CTe$_{2}$ [Cmce]; rVV10; unit cell volume (12 atoms): 394.8 Å³
ZnFeP$_{2}$O$_{7}$ [P1]; SevenNet-l3i5 (machine-learned potential); unit cell volume (11 atoms): 129.6 Å³
Bi2Sb2S3Te3 [Cm]; PBE+D3(BJ); unit cell volume: 571.2 Å³; number of atoms in the cell: 20
Li$_{2}$Fe$_{2}$OSe$_{3}$ [C2]; r2SCAN meta-GGA; unit cell volume (Z = 2): 307.7 Å³
WC-type MoP; DFT (PBE); unit cell volume: 29.11 Å³; number of formula units Z: 1
Ba-Cu-Ag compound Ba$_{4}$CuAg$_{7}$ [Fmm2]; DFT (PBEsol); unit cell volume: 1331 Å³; number of atoms in the cell: 48
AgBi$_{2}$Se$_{3}$Cl [P2$_{1}$/m]; r2SCAN+rVV10; unit cell volume (Z = 2): 356.0 Å³; volume per atom: 25.43 Å³
Co2FeSi [Fm-3m]; HSE06+D3; unit cell volume: 170.9 Å³; number of formula units Z: 4; volume per atom: 10.68 Å³
Hf-Zr-In compound HfZr$_{4}$In [Cmmm]; HSE06 hybrid DFT; unit cell volume (12 atoms): 271.8 Å³; volume per atom: 22.65 Å³
Pt$_{6}$PbSi$_{2}$ (platinum lead silicide) [P-62m]; PET-OMAD-S (machine-learned potential); unit cell volume (Z = 1): 143.0 Å³; volume per atom: 15.88 Å³
KPtVO$_{4}$ (potassium platinum vanadium oxide) [C2/m]; r2SCAN+rVV10; unit cell volume (28 atoms): 447.2 Å³
HgBe$_{4}$SSe$_{4}$ [Imm2]; PET-MAD-S 1.6 (machine-learned potential); unit cell volume (Z = 2): 374.5 Å³
CaGeSi [R3m]; DFT (PBE); unit cell volume (hexagonal axes): 211.0 Å³; number of formula units Z: 3
ZrHfSi4 [C2/m]; SevenNet-0 (machine-learned potential); unit cell volume: 399.5 Å³; number of atoms in the cell: 24
Sr$_{2}$AgCuBiAs [Cm]; PET-OMat-S (machine-learned potential); unit cell volume: 645.9 Å³; number of atoms in the cell: 24; volume per atom: 26.91 Å³
Os$_{3}$Ga$_{2}$As$_{5}$ (osmium gallium arsenide) [I-43m]; r2SCAN meta-GGA; unit cell volume (Z = 4): 660.8 Å³
LiCuInAlTe$_{4}$ [I-4]; revPBE0; unit cell volume (16 atoms): 492.0 Å³; volume per atom: 30.75 Å³
TiW$_{2}$S$_{3}$Se$_{3}$ [P3m1]; rev-vdW-DF2; unit cell volume: 174.1 Å³; number of formula units Z: 1
Rb2InBiI6 [R3]; MACE-MPA-0 (machine-learned potential); unit cell volume (hexagonal axes): 1525 Å³; number of formula units Z: 3; volume per atom: 50.82 Å³
BaZn$_{2}$SiSn [I4mm]; r2SCAN meta-GGA; unit cell volume: 231.0 Å³; number of formula units Z: 2
RbBiCdTe$_{3}$ (rubidium bismuth cadmium telluride) [P2$_{1}$/m]; r2SCAN+rVV10; unit cell volume: 451.7 Å³; number of atoms in the cell: 12
MoMn$_{2}$GeC [Cmcm]; r2SCAN meta-GGA; unit cell volume: 251.8 Å³; number of atoms in the cell: 20
PbAlBHfSe$_{6}$ [R3]; DFT-LDA; unit cell volume (hexagonal axes, Z = 3): 727.1 Å³
LaYZn4Ga4 [Cmmm]; DFT (PBEsol); unit cell volume: 365.7 Å³; number of formula units Z: 2; volume per atom: 18.29 Å³
In$_{2}$AlF$_{5}$ (indium aluminum fluoride) [P4/mmm]; r2SCAN meta-GGA; unit cell volume (8 atoms): 144.3 Å³
InGaSb$_{2}$Se$_{2}$ [Pm]; DFT-LDA; unit cell volume: 179.2 Å³; number of atoms in the cell: 6
Ac4BiO4Br [C2/m]; r2SCANh; unit cell volume (20 atoms): 496.2 Å³
Sn3Ge3S3Te2Se [Cm]; DFT (PBEsol); unit cell volume (24 atoms): 585.1 Å³
Hf$_{3}$Ti$_{3}$C$_{2}$N$_{3}$ [Cm]; r2SCAN meta-GGA; unit cell volume (Z = 2): 261.4 Å³
Hf$_{3}$GeO$_{8}$ [Cm]; optB88-vdW; unit cell volume: 334.1 Å³; number of formula units Z: 2
Cs$_{2}$Na$_{2}$SnSi$_{11}$As$_{10}$P$_{2}$ [Pm]; r2SCAN meta-GGA; unit cell volume (28 atoms): 783.2 Å³
γ-Fe; r2SCAN meta-GGA; unit cell volume (4 atoms): 48.56 Å³